DFT results

* Nb2AgLaO7 (I-4m2, #119): DFT-r2SCAN shear modulus of elasticity 30 GPa, elastic modulus 83 GPa
* Ti4C3O (Cmmm, #65): DFT-r2SCAN bulk modulus B 257 GPa
* C15H12FN3O2 (P-1): DFT-HSE06 calculated minimum direct energy gap 3.66 eV, calculated band-gap energy (incl. SOC) 3.63 eV
* TbNd2Cs3Te6 (C2/m, #12): r²SCAN+rVV10 electron occupation of the 5p subshell per tellurium atom 4.8, occupied Te 5p band center relative to the valence band maximum -1.51 eV
* Ga2ZnGeN4 (I-42m, #121), nitrogen vacancy (V_{N}): DD-RSH-CAM (remark: further charges may be stable) (3+/+) defect level above the top of the valence band 0.69 eV, (3+/+) defect level below the bottom of the conduction band 2.75 eV, (+/0) defect level above the top of the valence band 3.17 eV, (+/0) defect level below the bottom of the conduction band 0.26 eV
* BeIrKH6 (P312, #149): DFT-r2SCAN mean Bader effective charge QB of K 0.84 e, mean Bader effective charge QB of Ir 0.06 e, mean Bader effective charge QB of Be 1.69 e, mean Bader effective charge QB of H -0.43 e
* CoSmSi3 (I4mm, #107): DFT-r2SCAN product of resistivity and electron mean free path along the least favourable axis 20.8 ×10⁻¹⁶ Ω m²
* Sn2TaTi3 (Cmmm, #65): DFT-r2SCAN electronic density of states N(EF) with SO coupling 0.61 per eV per atom